Computed values

compound  symmetry  case  measured  theory  remark  result
SrMg$_{15}$O$_{16}$  Im-3m  -  -  DFT-r2SCAN  -  ΔH$_{f}$ -2.89 eV/atom
akimotoite (MgSiO3)  R-3  -  formation enthalpy = -1490 kJ/mol (ilmenite, 298 K)  r2SCAN+D3  -  ΔH$_{f}$ -3.02 eV/atom
(100) ε-HFeO$_{2}$ surface  -  8.3 Å film  HFeO2 (lepidocrocite (γ), Cmcm): mean surface energy = 0.62 J/m² (surface enthalpy, unhydrated surface)  SevenNet-l3i5 (machine-learned potential)  -  surface energy per unit area 1.12 J/m^2
stannite Cu2HgGeS4  I-42m  -3% biaxial strain in the (110) plane  -  DFT-HSE06  -  out-of-plane strain normal to (110) 2.380 %
LaSc$_{4}$Au$_{5}$  P4/mmm  -  -  DFT-r2SCAN  -  EFG V$_{zz}$ (La) -17.6 ×10²¹ V/m²; La-site field-gradient asymmetry parameter 0.00; magnitude of e²qQ/h at the La site 87.6 MHz; maximum lanthanum nuclear quadrupole resonance (NQR) frequency 18.8 MHz
C$_{8}$H$_{9}$BrO$_{2}$  Pnma  -  -  DFT-HSE06  -  calculated energy band gap 4.54 eV
Al$_{0.8}$Sn$_{0.2}$O$_{1.37}$N$_{0.15}$/GaN stack  -  -  -  r2SCAN with hybrid band edges  a learned potential made the glass; this method failed a lab check: barrier for electrons  conduction band offset E$_{c}$(insulator) − E$_{c}$(semiconductor) 0.868 eV
tetragonal InGaAs$_{2}$(100) [zincblende (110)] with a hexagonal Ti$_{3}$Se$_{4}$(10-10) overlayer  -  -  -  r2SCAN+rVV10  this method failed a lab check: work of separation  interface separation energy 0.96 J/m^2